Calculations on V substituting for Ti (site 3 of 4) in HfZr3Ti4N8 (R3m) (25% V) with MS-B86bl yield an electronic DOS in a window of about ±0.4 eV centered on the Fermi energy of 0.438 states/eV per atom.
With MS-B86bl, we obtain for Ni4N (Pm-3m) (+2.4% biaxial strain in the (001) plane, other dimensions held) (remark: doubtful: the cells may be in different spin or electronic states, so their differences needn't come from the stated change) a net magnetic moment μ of 0.35 Bohr magnetons per atom.
Calculations on Cs2PuO2Cl4 (C2/m) with r2SCAN+U yield a magnitude of ms(Pu) with SOC of 1.52 μB and a net spin magnetisation including spin-orbit coupling of 1.88 μB per formula unit.
With DFT-PBEsol, we obtain for AsBa₄BiMg₂Sb₂ (Pm) a lowest zone-center optical phonon frequency (negative if imaginary) of 43.95 cm⁻¹.
With DFT-r2SCAN, we obtain for La2Zn4AlGe3 (P-4m2) a ρλ figure of merit along the worst transport axis of 35.1 ×10⁻¹⁶ Ω m².
Calculations on barium zincate (BaZnO₂) (P3₁21) (-3% uniaxial deformation along [1-100]) with DFT-r2SCAN yield a lowest zone-center optical phonon frequency (negative if imaginary) of 75.31 cm⁻¹.
With r2SCAN+rVV10, we obtain for Ca₃OTe₂ (C2/c) an energy above the convex hull of 61 meV/atom, a cohesive energy of 4.73 eV per atom, a calculated density of 4.03 g cm⁻³ and an E_form (SOC) of -2.311 eV per atom.
With PBEsol+SOC, we obtain for Rh₃W (P6₃/mmc) a Tc (μ* = 0.10) of 0.61 K and a Tc (μ* = 0.16) of 0.00 K.
Calculations on BiFeSe (Pbca) with DFT-r2SCAN yield an EFG Vzz (Se) of 9.55 ×10²¹ V/m² and an asymmetry parameter of the electric field gradient at Se of 0.30.
Calculations on Au₂GaSc₃ (P4/mmm) with DFT-r2SCAN yield a DOS at the Fermi level of 0.56 per eV per atom.
With MACE-MPA-0 (machine-learned potential), we obtain for Al₃Ir₂Mg (P4/mmm) a lowest zone-center optical phonon frequency (negative if imaginary) of 61.52 cm⁻¹.
Calculations on Ag₄BrClF₂ (Pmmn) with DFT-r2SCAN yield a number of 4d electrons per silver atom in filled states of 9.9, a silver 4d band centre (filled states only, valence band top at zero) of -2.35 eV, a number of 4p electrons per bromine atom in filled states of 5.5, a bromine 4p band centre (filled states only, valence band top at zero) of -3.10 eV, a number of 3p electrons per chlorine atom in filled states of 5.5 and a chlorine 3p band centre (filled states only, valence band top at zero) of -3.89 eV.
With DFT-PBEsol, we obtain for Au₂BaO₄ (I4₁/a) (remark: without LO-TO splitting) a highest optical phonon frequency at Γ of 619 cm⁻¹.
With r2SCAN+rVV10, we obtain for Cr2TiSe6 (C2/m) a plasma frequency ωp of 2.64 eV, a Fermi-surface rms average of vF of 3.67 ×10⁵ m/s, an electrical resistivity times electron MFP of 29.0 ×10⁻¹⁶ Ω m², a lowest Drude plasma frequency of 1.80 eV, a max. plasma freq. of 3.27 eV and a resistivity scaling figure of merit ρλ for the best axis of 17.3 ×10⁻¹⁶ Ω m².
With rSCAN, we obtain for Rb2SeBr4 (I4/mmm) a ΔEf of -1.30 eV per atom.
Calculations on As₄CdP₄Zn₃ (P1) with DFT (LDA) yield an average volume per atom of 19.8 A^3/atom.